Calculations on GaP (P4_2/mnm) with GFN1-xTB (tight binding) yield a volume of the unit cell of 189.5 Å³ and a number of formula units Z of 4.
With HSE06 hybrid DFT, we obtain for BeMgSe2 (Cmmm) a conventional cell volume of 361.3 Å³, a number of atoms in the cell of 16 and a volume per atom of 22.58 Å³.
Calculations on Zn2Ni2Co2TiZr (P-4m2) with r2SCAN meta-GGA yield a unit cell volume of 102.8 Å³ and a number of atoms in the cell of 8.
With r2SCAN meta-GGA, we obtain for LaLi3S3 (R-3) a volume of the conventional unit cell (hexagonal axes) of 893.3 Å³ and a number of formula units Z of 6.
Calculations on TiTe2Se (P2_1/m) with rVV10 yield a cell volume V (8 atoms) of 207.0 Å³ and a volume per atom of 25.87 Å³.
Calculations on HfFeLi2F8 (I-4) with PBE+U yield a unit cell volume (Z = 2) of 263.3 Å³.
With DFT-LDA, we obtain for CSi5 (C2/m) a unit cell volume (Z = 4) of 393.2 Å³.
With r2SCAN meta-GGA, we obtain for PdPtSi2 (P2_1/m) a volume of the unit cell (8 atoms) of 119.7 Å³.
With GGA-PBEsol, we obtain for ZnAuAs (P6_3mc) a conventional cell volume (Z = 2) of 120.3 Å³.
With GGA-PBE, we obtain for MnNiSeTe (P3m1) (remark: doubtful) a volume of the unit cell of 75.39 Å³ and a number of atoms in the cell of 4.
Calculations on Ni5La2B4 (C2/m) with r2SCAN meta-GGA yield a cell volume of 277.9 Å³ and a number of formula units Z of 2.
Calculations on VPbTlBr6 (P312) with r²SCAN+U+rVV10 yield a unit cell volume of 308.6 Å³, a number of formula units Z of 1 and a volume per atom of 34.29 Å³.